We ran r2SCAN+rVV10 on Fm-3m HfN(100) covered by I4_1/amd Sn(110) and found that its ideal work of separation is 1.60 J/m^2, its minimum interfacial distance is 2.72 Å and its V_CPD is 2.34 eV. We ran r2SCAN meta-GGA on Ga7AlAs8 [F-43m] (remark: signs depend on the cell's orientation) and found that its e14 is 0.22 C/m². We ran r2SCAN+rVV10 on amorphous La0.66Ba0.34O1.33 (remark: a learned potential made the glass) and found that its mass density is 5.76 g/cm³. We ran HSE06 hybrid DFT on the (100) facet of MgLaRhSi2 [I-4m2, tetragonal] (10.3 Å slab) and found that its density of states within about 0.2 eV of the Fermi energy is 0.454 states/eV per atom. We ran r2SCAN+rVV10 on Ca6LaTe8 [Fm-3m, cubic] and found that its Fermi-level DOS projected onto Ca 3d orbitals (per eV per Ca atom) is 0.067, its Fermi-level DOS projected onto La 5d orbitals (per eV per La atom) is 0.064, its Fermi-level DOS projected onto La 4f orbitals (per eV per La atom) is 0.21, its Fermi-level DOS projected onto Te 5s orbitals (per eV per Te atom) is 0.004 and its Fermi-level DOS projected onto Te 5p orbitals (per eV per Te atom) is 0.84. We ran r2SCAN meta-GGA on NaTa7Sn2C6 [P-3m1, trigonal] and found that its V/N is 13.8 Å^3/atom. When Mn3Ni9Ga4 [P4/mmm, tetragonal] is calculated with r2SCAN meta-GGA, the V/N is 11.8 Å^3/atom. We ran r2SCAN meta-GGA on CdHgZn2Te4 [P-4m2, tetragonal] and found that its lowest Γ-point phonon frequency excluding acoustic modes (imaginary reported as negative) is 26.07 1/cm.